DFT results

1. PdAuGa₄ (space group P4/mmm, tetragonal): r2SCAN real part of the dielectric function at 633 nm -10, imaginary part of the relative permittivity at 633 nm 13
2. NaDySiO₄ (space group Pnma, orthorhombic): r²SCAN shifted to the HSE06 gap (remark: 4f levels left out) direct absorption onset at α = 1 μm⁻¹ 6.64 eV, theoretical absorption onset relative to the band gap 0.62 eV, direct absorption onset at α = 10 μm⁻¹ 7.44 eV, absorption coefficient at 589 nm from direct transitions 0.00 per μm, ideal solar cell efficiency for a 0.5 μm thick absorber with direct absorption only 0.0 %
3. LiSr₆Al₆SbO₁₈ (space group R-3, rhombohedral): r2SCAN mean atomic volume 14 Å^3/atom
4. Pb₂CdS₂Se (space group Imm2, orthorhombic): GW (G₀W₀@HSE06) theoretical minimum direct band gap 1.798 eV
5. Fe12CoGe3 (space group Pm-3m): PBEsol minority-spin electron-phonon coupling constant λ 1.03, minority-spin transport electron-phonon coupling constant 1.08
6. Ti₂O₃ (space group P-1, triclinic): r²SCAN+U density 4.40 g/cc; vs experimental value: Ti2O3 (trigonal, R-3c): density 4.6 g/cm³
7. CuAlGeTe4 (space group I-4): r²SCAN+rVV10 hole effective mass mh* in the (001) plane 0.38 mₑ, mh* (∥ c) 0.55 mₑ
8. SrZr(BO3)2 (space group R-3): r2SCAN lattice thermal conductivity along the most conductive direction at room temperature (BTE, r2SCAN) 5.25 W/(m K)
9. Bi₄Ge₃O₁₂ (space group I-43d, cubic), point defect V_{Ge}, in the growth that favours it most: r²SCAN with HSE06 band edges defect formation energy at mid-gap 2.39 eV
10. Mn₇SnN₂ (space group P4/mmm, tetragonal): r2SCAN bulk modulus B0 103 GPa
11. Cu₂HfTeSe₂ (space group C2/m, monoclinic): r²SCAN shifted to the HSE06 gap theoretical absorption onset relative to the band gap 0.47 eV, direct absorption onset at α = 10 μm⁻¹ 2.02 eV, absorption coefficient at 589 nm from direct transitions 11 per μm, ideal solar cell efficiency for a 0.5 μm thick absorber with direct absorption only 17.0 %
12. Sr3Ga2O6 (space group I4/mmm), (001) surface, ending in O over Sr, from the bulk band edges: HSE06 VBM depth below vacuum 5.1 eV
13. Na(H₃PO₄)(HSO₄) (space group P2₁, monoclinic), mobile electrons: HSE06 + SOC S (300 K, doping 1e+18 cm⁻³) -410 uV/K, S (300 K, doping 1e+19 cm⁻³) -219 uV/K, S (300 K, doping 1e+20 cm⁻³) -71 uV/K
14. Tl₃La₂PuS₆ (space group C2/m, monoclinic): HSE06 theoretical Eg 2.6 eV
15. Fe(H₂PO₂)₃ (space group R-3, rhombohedral): r²SCAN+rVV10 average on-site harmonic force constant for iron 246 N/m, average on-site harmonic force constant for hydrogen 155 N/m, average on-site harmonic force constant for phosphorus 876 N/m, average on-site harmonic force constant for oxygen 335 N/m
16. CoNb₂S₆ (space group P-1, triclinic), at 300 K: r²SCAN+rVV10 median mean free path of heat carriers 34 nm, median group velocity of heat-carrying phonons 2.7 km s⁻¹, median τ of heat-carrying phonons 11 ps
17. Y6Ge3TeS2 (space group C2/m): r²SCAN+rVV10 principal EFG component Vzz at the Te site -4.76 ×10²¹ V/m², η of the EFG at Te 0.81, principal EFG component Vzz at the S site -1.23 ×10²¹ V/m², η of the EFG at S 0.62, S quadrupolar coupling constant CQ (absolute value) 2.06 MHz, highest S NQR frequency 1.09 MHz
18. corundum (Al₂O₃), La_{Al}-Oᵢ: HSE06 (remark: shallow levels aren't counted) upper limit of the stable charge-state range 2 e, most negative stable charge state -2 e
19. Y₂Ag₂TeSe₃ (space group Cm, monoclinic), mobile electrons: HSE06 + SOC maximum S²σ/τ at room temperature 7.0 ×10¹⁰ W/(m K² s), maximum S²σ/τ at 600 K 24 ×10¹⁰ W/(m K² s), maximum S²σ/τ at 900 K 47 ×10¹⁰ W/(m K² s)
20. BaCuSn(010) surface (space group C2/m, monoclinic), 8.7 Å film: r2SCAN E_surf 0.9 J/m^2
21. SnGe5S2Te4 (space group Cm), +1% uniaxial strain along [100]: r2SCAN lattice parameter along the a axis 19.12 angstrom, b lattice parameter 4.102 angstrom, c-axis length 8.765 angstrom, density 5.408 g/cc, mean distance to the closest neighbouring atom 2.686 angstrom, distance from tellurium to the closest atom in its first coordination shell 2.761 angstrom
22. InSe (space group C2/m, monoclinic), -1% uniaxial strain along [100]: HISS theoretical minimum direct band gap 2.349 eV; vs experimental value: unstrained InSe (rhombohedral, R3m): smallest direct gap 1.35 eV
23. hafnon (HfSiO₄): HSE06 theoretical Eg 7.2 eV; vs experimental value: HfSiO4 (amorphous): band gap 6.0 eV
24. Mg₅Se₄S(010) surface (space group Immm, orthorhombic), outermost layer Mg₅Se₄S, subsurface Mg₅Se₄S: r2SCAN theoretical Eg,surf 2.38 eV